- InAl3Bi4 (Cm): PET-OMAD-S (machine-learned potential) formation energy per atom 0.10 eV atom⁻¹
- rhombohedral MgLaCuAu (R3m): WC formation energy per atom -0.45 eV atom⁻¹
- Mg3MoN4 (P-1): DFT (r2SCAN) formation energy per atom -0.91 eV atom⁻¹
- trigonal cobalt monotelluride (CoTe) (P-3m1): DFT (r2SCAN) formation energy per atom 0.02 eV atom⁻¹ [lab value: CoTe (NiAs type, P63/mmc): formation enthalpy -37.6 kJ/mol (298 K)]
- Al4NbC5 (I4/m): hybrid DFT (HSE06) formation energy per atom 0.33 eV atom⁻¹
- tetragonal NdTh2As4 (I-42d): DFT (r2SCAN) formation energy per atom -1.49 eV atom⁻¹
- orthorhombic BaMg2Ir (Cmcm): DFT (r2SCAN) formation energy per atom -0.29 eV atom⁻¹
- InNi8CuSn2 (P3m1): hybrid DFT (HSE06) formation energy per atom -0.07 eV atom⁻¹
- KSmP4O12 (C2/c): DFT (r2SCAN) formation energy per atom -2.66 eV atom⁻¹
- orthorhombic Sc2Co3Ga5 (Ibam): DFT (r2SCAN) formation energy per atom -0.42 eV atom⁻¹
- MgIn3O (Pm-3m): DFT (PBEsol) formation energy per atom -0.22 eV atom⁻¹
- monoclinic LaDy3S6 (P21/m): DFT (r2SCAN) formation energy per atom -2.46 eV atom⁻¹